{"formula": "K2Pd3S4", "sg": "Fddd", "xc": "DFT (r2SCAN)", "high-frequency relative permittivity": 6.28, "ionic part of the relative permittivity": 4.82, "refractive index n": 2.51, "optical anisotropy Δn": 0.458, "sub-gap reflectivity R": 0.184, "electronic contribution to the polarizability [Å³ per formula unit]": 32.2}
{"formula": "scheelite-type HfSiO4", "sg": "I4_1/a", "xc": "DFT (r2SCAN)", "high-frequency relative permittivity": 4.02, "ionic part of the relative permittivity": 9.96, "refractive index n": 2.01, "optical anisotropy Δn": 0.013, "sub-gap reflectivity R": 0.112, "electronic contribution to the polarizability [Å³ per formula unit]": 6.98, "measured": "HfSiO4 (phase not stated): electronic permittivity = 3.8"}